Computed values

When Cu4 Si2 Y3 in C2/m, #12 is calculated with r2SCAN meta-GGA, the cell volume (18 atoms) is 332.3 Å³ and the volume per atom is 18.46 Å³. When In2 Sc3 Te6 in C2/m, #12 is calculated with r2SCAN meta-GGA, the cell volume is 693.2 Å³ and the number of formula units Z is 2.